{"formula": "NaCuCo2O4", "sg": "P-1", "xc": "r²SCAN", "conventional cell volume (Z = 1) [Å³]": 72.59, "volume per atom [Å³]": 9.074}
{"formula": "CeEu2AuO6", "sg": "P-1", "xc": "r²SCAN", "conventional cell volume [Å³]": 145.5, "number of formula units Z": 1}
{"formula": "In2O3", "sg": "C2/m", "xc": "GGA-PBE", "volume of the unit cell [Å³]": 275.5, "number of formula units Z": 4}
{"formula": "tetragonal Sc2RuC2", "sg": "P4/mbm", "xc": "r²SCAN", "unit cell volume (Z = 2) [Å³]": 114.0}
{"formula": "CrGa12", "sg": "Im-3", "xc": "SevenNet-l3i5 (machine-learned potential)", "volume of the conventional unit cell (26 atoms) [Å³]": 456.5}
{"formula": "tetragonal KScFe2O4", "sg": "P4/mmm", "xc": "PET-OMat-S (machine-learned potential)", "cell volume V [Å³]": 108.9, "number of formula units Z": 1, "volume per atom [Å³]": 13.62}
{"formula": "orthorhombic RhGaAl", "sg": "C2221", "xc": "r²SCAN", "volume of the unit cell [Å³]": 187.8, "number of formula units Z": 4}
{"formula": "CaSe2", "sg": "I4/mcm", "xc": "GGA-PBEsol", "volume of the conventional unit cell (12 atoms) [Å³]": 282.6}